Formula & Space group & observed & Functional & B$_{0}$ [GPa] \\
\hline
antifluorite magnesium germanide & - & bulk modulus 54.6 GPa (Voigt average from measured stiffnesses) & SevenNet-0 (machine-learned potential) & 48 \\
Ba$_{2}$Cu$_{3}$S$_{5}$ & Cmmm, No. 65 & - & r2SCAN meta-GGA & 48 \\
VMo$_{2}$Al & Ama2, No. 40 & - & r2SCAN meta-GGA & 217 \\
Ta$_{3}$NbCo$_{4}$Ge$_{4}$ & P-43m, No. 215 & - & DFT (PBEsol) & 206 \\
nickel disilicide & Fm-3m, No. 225 & - & r2SCAN meta-GGA & 163 \\
Pr4Sb3Se & P2/c & - & r2SCAN meta-GGA & 62 \\
Ca$_{3}$AuAl$_{3}$Si$_{2}$ & P-62m, No. 189 & - & r2SCAN meta-GGA & 74 \\
Sc$_{2}$RuAuC & P4/mmm, No. 123 & - & r2SCAN meta-GGA & 148 \\
Cr$_{3}$FePd$_{12}$ & P4/mmm, No. 123 & - & r2SCAN meta-GGA & 171 \\
La$_{2}$Pd$_{2}$Al & Immm, No. 71 & - & r2SCAN meta-GGA & 82 \\
Gd2CI & P63/mmc & - & r2SCAN meta-GGA & 67 \\
ZrRhCu$_{4}$ & F-43m, No. 216 & - & r2SCAN meta-GGA & 180 \\
CuAl$_{2}$SeTe$_{3}$ & P1, No. 1 & - & MACE-MPA-0 (machine-learned potential) & 25 \\
Mn4Ni9Al3B2 & R-3m & - & r2SCAN meta-GGA & 167 \\
Gd$_{2}$HgO$_{4}$ & C2/m, No. 12 & - & r2SCAN meta-GGA & 116 \\
LiCaPb & P-6m2 & - & r2SCAN meta-GGA & 33 \\
Au$_{4}$Li$_{3}$ & Immm, No. 71 & - & DFT (PBEsol) & 82 \\
Rh$_{3}$AuGe$_{4}$ & Pm, No. 6 & - & r2SCAN meta-GGA & 155 \\
RaSi$_{4}$O$_{9}$ & P321, No. 150 & - & r2SCAN meta-GGA & 121 \\
YTiTaIr$_{2}$ & I-4m2, No. 119 & - & r2SCAN meta-GGA & 171 \\
gallium iodate & P6$_{3}$, No. 173 & - & r2SCAN meta-GGA & 37 \\
copper manganese tin sulfide & Fmm2, No. 42 & - & r2SCAN meta-GGA & 73 \\
SrLa11 & P6/mmm & - & r2SCAN meta-GGA & 22 \\
NaSc5Ti2VN9 & P3m1 & - & r2SCAN meta-GGA & 194 \\
BaCaCoO4 & P21/m & - & r2SCAN+U & 61 \\
Pb$_{6}$S$_{5}$ & C2/m, No. 12 & - & r2SCAN+rVV10 & 48 \\
scandium polonide & R-3m, No. 166 & - & r2SCAN meta-GGA & 56 \\
YBiFe$_{2}$O$_{6}$ & R3, No. 146 & - & r2SCAN+U & 142 \\
GaBN2 & R3m & - & PET-OMAD-S (machine-learned potential) & 242 \\
Na$_{3}$Ca$_{3}$GaP$_{4}$ & P6$_{3}$mc, No. 186 & - & r2SCAN meta-GGA & 45 \\
SrSiOSe$_{2}$ & P2$_{1}$2$_{1}$2$_{1}$, No. 19 & - & DFT (PBEsol) & 25 \\
BaPdSn$_{2}$ & R-3m, No. 166 & - & DFT (PBEsol) & 56 \\